{"compound": "Ba3CrO5", "space_group": "I4/mcm", "system": "neutral Ba vacancy (8-fold site), 36-atom cell", "method": "GGA-PBEsol", "calculated energy of the lowest unoccupied state relative to the highest occupied state [eV]": 0.000}
{"compound": "LiMn(AsO4)(CO3)", "space_group": "P2_1", "method": "r2SCAN+U", "formation energy relative to the convex hull [meV per atom]": 50, "density [g cm⁻³]": 3.10}